Within HISS+SOC, Nb2N (Pnnm) is found to have a calculated band gap of 0.00 eV. In the lab, Nb2N (hexagonal, P63/mmc) shows a band gap of 0 eV (a metal, no gap).

Within r2SCAN+rVV10, Cu3InO3 (Pnna) is found to have a mean atomic volume of 12.4 A^3/atom.